Computed values

PBEsol gives NiZn₈ (space group I4/mmm, tetragonal) a unit cell volume of 237.3 Å³ and a number of formula units Z of 2.

SevenNet-0 (machine-learned potential) gives SrOF (space group C2/m, monoclinic) a unit cell volume (12 atoms) of 193.8 Å³.

HSE06 predicts that BaTeO3 (space group P21/m) has a unit cell volume (Z = 2) of 188.8 Å³ and a volume per atom of 18.88 Å³.

SevenNet-0 (machine-learned potential) predicts that LaIrAl₆ (space group P4/mmm, tetragonal) has a unit cell volume of 156.7 Å³ and a number of atoms in the cell of 8.